r²SCAN with spin–orbit coupling gives electrons in the conduction band of orthorhombic Cs2Pt3S4 (Fmmm, #69) a thermopower S with 1e+18 carriers/cm³ at 600 K of -751 uV/K, a thermopower S with 1e+19 carriers/cm³ at 600 K of -552 uV/K, a thermopower S with 1e+20 carriers/cm³ at 600 K of -354 uV/K and a thermopower S with 1e+21 carriers/cm³ at 600 K of -158 uV/K.

HSE06 with spin–orbit coupling predicts that p-type carriers in orthorhombic LiBiO2 (Ibam, #72) has a thermopower S with 1e+18 carriers/cm³ at 600 K of 667 uV/K, a thermopower S with 1e+19 carriers/cm³ at 600 K of 468 uV/K, a thermopower S with 1e+20 carriers/cm³ at 600 K of 270 uV/K and a thermopower S with 1e+21 carriers/cm³ at 600 K of 84 uV/K.

r²SCAN with spin–orbit coupling predicts that p-type carriers in rhombohedral Sr3(BO3)2 (R-3c, #167) has a thermopower S with 1e+18 carriers/cm³ at 600 K of 774 uV/K, a thermopower S with 1e+19 carriers/cm³ at 600 K of 576 uV/K, a thermopower S with 1e+20 carriers/cm³ at 600 K of 378 uV/K and a thermopower S with 1e+21 carriers/cm³ at 600 K of 182 uV/K.

r²SCAN with spin–orbit coupling gives electrons in the conduction band of cubic Cd4Al6MoO16 (I-43m, #217) a thermopower S with 1e+18 carriers/cm³ at 600 K of -499 uV/K, a thermopower S with 1e+19 carriers/cm³ at 600 K of -304 uV/K and a thermopower S with 1e+20 carriers/cm³ at 600 K of -128 uV/K.

HSE06 with spin–orbit coupling gives electrons in the conduction band of trigonal BaB12H12 (P31c, #159) a thermopower S with 1e+18 carriers/cm³ at 600 K of -678 uV/K, a thermopower S with 1e+19 carriers/cm³ at 600 K of -482 uV/K, a thermopower S with 1e+20 carriers/cm³ at 600 K of -297 uV/K and a thermopower S with 1e+21 carriers/cm³ at 600 K of -157 uV/K.

r²SCAN with spin–orbit coupling predicts that p-type carriers in orthorhombic La2ZrS5 (Pnma, #62) has a thermopower S with 1e+18 carriers/cm³ at 600 K of 541 uV/K, a thermopower S with 1e+19 carriers/cm³ at 600 K of 345 uV/K, a thermopower S with 1e+20 carriers/cm³ at 600 K of 174 uV/K and a thermopower S with 1e+21 carriers/cm³ at 600 K of 78 uV/K.

r²SCAN with spin–orbit coupling gives electrons in the conduction band of spinel HgAl2Se4 a thermopower S with 1e+18 carriers/cm³ at 600 K of -255 uV/K and a thermopower S with 1e+19 carriers/cm³ at 600 K of -103 uV/K.

HSE06 with spin–orbit coupling predicts that electrons in the conduction band of triclinic As2Se3 (P-1, #2) has a thermopower S with 1e+18 carriers/cm³ at 600 K of -596 uV/K, a thermopower S with 1e+19 carriers/cm³ at 600 K of -398 uV/K, a thermopower S with 1e+20 carriers/cm³ at 600 K of -208 uV/K and a thermopower S with 1e+21 carriers/cm³ at 600 K of -56 uV/K.

HSE06 with spin–orbit coupling predicts that electrons in the conduction band of monoclinic Zn2(BO3)(OH) (P21, #4) has a thermopower S with 1e+18 carriers/cm³ at 600 K of -488 uV/K, a thermopower S with 1e+19 carriers/cm³ at 600 K of -293 uV/K and a thermopower S with 1e+20 carriers/cm³ at 600 K of -121 uV/K.

r²SCAN with spin–orbit coupling predicts that electrons in the conduction band of monoclinic ordered ZrSe0.5S1.5 (C2/m, #12) (remark: The undoped crystal's own electrons and holes change the coefficient by 10 μV/K or more up to 10¹⁸ per cm³ at 900 K, and the second set's often at heavier doping and lower temperature too. Those values hang on the gap, and on giving electrons and holes the same relaxation time. r2SCAN usually makes a gap too narrow. HSE06 gives these bands a gap of 1.26 eV) has a thermopower S with 1e+18 carriers/cm³ at 600 K of -635 uV/K, a thermopower S with 1e+19 carriers/cm³ at 600 K of -439 uV/K, a thermopower S with 1e+20 carriers/cm³ at 600 K of -247 uV/K and a thermopower S with 1e+21 carriers/cm³ at 600 K of -87 uV/K.

DFT-HSE06 predicts that p-type carriers in rhombohedral HoAl3(BO3)4 (R32, #155) (remark: The holes are so heavy that they may hop rather than move in bands, which the calculation assumes) has a thermopower S with 1e+18 carriers/cm³ at 600 K of 926 uV/K, a thermopower S with 1e+19 carriers/cm³ at 600 K of 728 uV/K, a thermopower S with 1e+20 carriers/cm³ at 600 K of 530 uV/K and a thermopower S with 1e+21 carriers/cm³ at 600 K of 335 uV/K.

HSE06 with spin–orbit coupling predicts that p-type carriers in monoclinic Y2Ti2O7 (C2/m, #12) has a thermopower S with 1e+18 carriers/cm³ at 600 K of 760 uV/K, a thermopower S with 1e+19 carriers/cm³ at 600 K of 562 uV/K, a thermopower S with 1e+20 carriers/cm³ at 600 K of 367 uV/K and a thermopower S with 1e+21 carriers/cm³ at 600 K of 191 uV/K.

HSE06 with spin–orbit coupling gives p-type carriers in monoclinic Cu2CdSiTe2S2 (C2, #5) a thermopower S with 1e+18 carriers/cm³ at 600 K of 553 uV/K, a thermopower S with 1e+19 carriers/cm³ at 600 K of 361 uV/K, a thermopower S with 1e+20 carriers/cm³ at 600 K of 205 uV/K and a thermopower S with 1e+21 carriers/cm³ at 600 K of 114 uV/K.

HSE06 with spin–orbit coupling predicts that p-type carriers in orthorhombic MgB4 (Pnma, #62) has a thermopower S with 1e+18 carriers/cm³ at 600 K of 440 uV/K, a thermopower S with 1e+19 carriers/cm³ at 600 K of 252 uV/K and a thermopower S with 1e+20 carriers/cm³ at 600 K of 92 uV/K.

r²SCAN with spin–orbit coupling predicts that electrons in the conduction band of rhombohedral CdGa4Sb4S (R3m, #160) (remark: The undoped crystal's own electrons and holes change the coefficient by 10 μV/K or more up to 10¹⁸ per cm³ at 600 K and up to 10¹⁹ at 900 K, and the second set's often at heavier doping and lower temperature too. Those values hang on the gap, and on giving electrons and holes the same relaxation time. r2SCAN usually makes a gap too narrow. HSE06 gives these bands a gap of 0.55 eV) has a thermopower S with 1e+18 carriers/cm³ at 600 K of -206 uV/K, a thermopower S with 1e+19 carriers/cm³ at 600 K of -128 uV/K and a thermopower S with 1e+20 carriers/cm³ at 600 K of -104 uV/K.

HSE06 with spin–orbit coupling gives p-type carriers in orthorhombic CsPO2F2 (Pnma, #62) (remark: The holes are so heavy that they may hop rather than move in bands, which the calculation assumes) a thermopower S with 1e+18 carriers/cm³ at 600 K of 830 uV/K, a thermopower S with 1e+19 carriers/cm³ at 600 K of 632 uV/K, a thermopower S with 1e+20 carriers/cm³ at 600 K of 433 uV/K and a thermopower S with 1e+21 carriers/cm³ at 600 K of 232 uV/K.

r²SCAN with spin–orbit coupling gives p-type carriers in rhombohedral ZnTi(SO4)3 (R3c, #161) (remark: The holes are so heavy that they may hop rather than move in bands, which the calculation assumes) a thermopower S with 1e+18 carriers/cm³ at 600 K of 862 uV/K, a thermopower S with 1e+19 carriers/cm³ at 600 K of 663 uV/K, a thermopower S with 1e+20 carriers/cm³ at 600 K of 465 uV/K and a thermopower S with 1e+21 carriers/cm³ at 600 K of 266 uV/K.

HSE06 with spin–orbit coupling gives holes in RbPt2S3 (R-3m) a thermopower S with 1e+18 carriers/cm³ at 600 K of 751 uV/K, a thermopower S with 1e+19 carriers/cm³ at 600 K of 553 uV/K, a thermopower S with 1e+20 carriers/cm³ at 600 K of 355 uV/K and a thermopower S with 1e+21 carriers/cm³ at 600 K of 158 uV/K.

r²SCAN with spin–orbit coupling predicts that p-type carriers in monoclinic YBiO4 (P2/c, #13) (remark: The undoped crystal's own electrons and holes change the coefficient by 10 μV/K or more up to 10¹⁸ per cm³ at 900 K, and the second set's often at heavier doping and lower temperature too. Those values hang on the gap, and on giving electrons and holes the same relaxation time. r2SCAN usually makes a gap too narrow. HSE06 gives these bands a gap of 2.20 eV) has a thermopower S with 1e+18 carriers/cm³ at 600 K of 751 uV/K, a thermopower S with 1e+19 carriers/cm³ at 600 K of 552 uV/K, a thermopower S with 1e+20 carriers/cm³ at 600 K of 355 uV/K and a thermopower S with 1e+21 carriers/cm³ at 600 K of 169 uV/K.

r²SCAN with spin–orbit coupling predicts that electrons in the conduction band of orthorhombic Li2Ga2GeS6 (Fdd2, #43) has a thermopower S with 1e+18 carriers/cm³ at 600 K of -684 uV/K, a thermopower S with 1e+19 carriers/cm³ at 600 K of -486 uV/K, a thermopower S with 1e+20 carriers/cm³ at 600 K of -290 uV/K and a thermopower S with 1e+21 carriers/cm³ at 600 K of -102 uV/K.

r²SCAN with spin–orbit coupling gives p-type carriers in cubic Ca4Mg4Fe3H22 (P-43m, #215) (remark: The holes are so heavy that they may hop rather than move in bands, which the calculation assumes) a thermopower S with 1e+18 carriers/cm³ at 600 K of 909 uV/K, a thermopower S with 1e+19 carriers/cm³ at 600 K of 711 uV/K, a thermopower S with 1e+20 carriers/cm³ at 600 K of 513 uV/K and a thermopower S with 1e+21 carriers/cm³ at 600 K of 317 uV/K.

HSE06 with spin–orbit coupling predicts that electrons in the conduction band of monoclinic Y7ScO12 (C2/c, #15) has a thermopower S with 1e+18 carriers/cm³ at 600 K of -516 uV/K, a thermopower S with 1e+19 carriers/cm³ at 600 K of -320 uV/K, a thermopower S with 1e+20 carriers/cm³ at 600 K of -142 uV/K and a thermopower S with 1e+21 carriers/cm³ at 600 K of -30 uV/K.

r²SCAN with spin–orbit coupling predicts that electrons in Li2BaMg2Si2 (R-3m) (remark: The undoped crystal's own electrons and holes change the coefficient by 10 μV/K or more up to 10²⁰ per cm³ at 300 K, up to 10²⁰ at 600 K and up to 10²⁰ at 900 K, and the second set's often at heavier doping and lower temperature too. Those values hang on the overlap, and on giving electrons and holes the same relaxation time. r2SCAN can close a real gap. HSE06 gives these bands no gap) has a thermopower S with 1e+18 carriers/cm³ at 600 K of -27 uV/K, a thermopower S with 1e+19 carriers/cm³ at 600 K of -30 uV/K, a thermopower S with 1e+20 carriers/cm³ at 600 K of -62 uV/K and a thermopower S with 1e+21 carriers/cm³ at 600 K of -57 uV/K.

r²SCAN with spin–orbit coupling gives electrons in the conduction band of orthorhombic ordered Ga0.25Al0.75N (Pmn21, #31) a thermopower S with 1e+18 carriers/cm³ at 600 K of -427 uV/K, a thermopower S with 1e+19 carriers/cm³ at 600 K of -235 uV/K and a thermopower S with 1e+20 carriers/cm³ at 600 K of -82 uV/K.

r²SCAN with spin–orbit coupling gives electrons in LaAlWO6 (P312) a thermopower S with 1e+18 carriers/cm³ at 600 K of -638 uV/K, a thermopower S with 1e+19 carriers/cm³ at 600 K of -440 uV/K, a thermopower S with 1e+20 carriers/cm³ at 600 K of -248 uV/K and a thermopower S with 1e+21 carriers/cm³ at 600 K of -93 uV/K.

r²SCAN with spin–orbit coupling gives electrons in SrC2-II (C2/c) a thermopower S with 1e+18 carriers/cm³ at 600 K of -518 uV/K, a thermopower S with 1e+19 carriers/cm³ at 600 K of -322 uV/K and a thermopower S with 1e+20 carriers/cm³ at 600 K of -142 uV/K.

r²SCAN with spin–orbit coupling gives p-type carriers in monoclinic C2H2BrN3Zn (P21/c, #14) (remark: The holes are so heavy that they may hop rather than move in bands, which the calculation assumes) a thermopower S with 1e+18 carriers/cm³ at 600 K of 799 uV/K, a thermopower S with 1e+19 carriers/cm³ at 600 K of 600 uV/K, a thermopower S with 1e+20 carriers/cm³ at 600 K of 402 uV/K and a thermopower S with 1e+21 carriers/cm³ at 600 K of 201 uV/K.

r²SCAN with spin–orbit coupling gives electrons in the conduction band of 2H-AlN a thermopower S with 1e+18 carriers/cm³ at 600 K of -433 uV/K, a thermopower S with 1e+19 carriers/cm³ at 600 K of -240 uV/K and a thermopower S with 1e+20 carriers/cm³ at 600 K of -85 uV/K.

r²SCAN with spin–orbit coupling predicts that electrons in the conduction band of tetragonal ordered Cd0.5Zn0.5S (P-4m2, #115) has a thermopower S with 1e+18 carriers/cm³ at 600 K of -364 uV/K, a thermopower S with 1e+19 carriers/cm³ at 600 K of -179 uV/K and a thermopower S with 1e+20 carriers/cm³ at 600 K of -56 uV/K.

r²SCAN with spin–orbit coupling predicts that electrons in Mg(BF4)2 (C2/m) has a thermopower S with 1e+18 carriers/cm³ at 600 K of -524 uV/K, a thermopower S with 1e+19 carriers/cm³ at 600 K of -327 uV/K and a thermopower S with 1e+20 carriers/cm³ at 600 K of -147 uV/K.

r²SCAN with spin–orbit coupling gives p-type carriers in monoclinic ordered Mg0.25Zn0.75WO4 (P2, #3) a thermopower S with 1e+18 carriers/cm³ at 600 K of 797 uV/K, a thermopower S with 1e+19 carriers/cm³ at 600 K of 599 uV/K, a thermopower S with 1e+20 carriers/cm³ at 600 K of 400 uV/K and a thermopower S with 1e+21 carriers/cm³ at 600 K of 203 uV/K.

r²SCAN with spin–orbit coupling gives p-type carriers in trigonal Sr2CaS3 (P-3m1, #164) a thermopower S with 1e+18 carriers/cm³ at 600 K of 651 uV/K, a thermopower S with 1e+19 carriers/cm³ at 600 K of 453 uV/K, a thermopower S with 1e+20 carriers/cm³ at 600 K of 263 uV/K and a thermopower S with 1e+21 carriers/cm³ at 600 K of 107 uV/K.